- LiTlS (space group P4/nmm): r²SCAN+rVV10 energy separation between the two highest valence bands 0.33 eV
- DyHoTm2N4 (space group No. 10): r2SCAN energy separation between the two highest valence bands 0.00 eV
- BaMoO4Cl (space group No. 12): r²SCAN+rVV10 energy separation between the two highest valence bands 0.11 eV
- C34H28N4 (space group C2/m): r²SCAN+rVV10 energy separation between the two highest valence bands 0.50 eV
- Bi4MgO9 (space group No. 13): r2SCAN energy separation between the two highest valence bands 0.00 eV
- C5H5ClN2 (space group No. 14): r²SCAN+rVV10 energy separation between the two highest valence bands 0.00 eV
- Pb4Te3I2 (space group No. 12): r²SCAN+rVV10 energy separation between the two highest valence bands 0.21 eV
- Rb2Pb2Ge2O7 (space group No. 164): r2SCAN energy separation between the two highest valence bands 0.10 eV
- C6H4Cl2 (space group No. 14): r²SCAN+rVV10 energy separation between the two highest valence bands 0.00 eV
- LiGeF3 (space group No. 148): r²SCAN+rVV10 energy separation between the two highest valence bands 2.14 eV
- C16H11ClN2OS2 (space group No. 2): r²SCAN+rVV10 energy separation between the two highest valence bands 0.06 eV
- CsSnPS4 (space group No. 62): r²SCAN+rVV10 energy separation between the two highest valence bands 0.00 eV
- AgGeTaO5 (space group No. 15): r2SCAN energy separation between the two highest valence bands 0.04 eV
- Au2Al2Se3S (space group No. 5): r2SCAN energy separation between the two highest valence bands 0.20 eV
- Sc2HfS5 (space group No. 63): r2SCAN energy separation between the two highest valence bands 0.60 eV
- C14H10Cu2N6O (space group No. 7): r²SCAN+rVV10 energy separation between the two highest valence bands 0.00 eV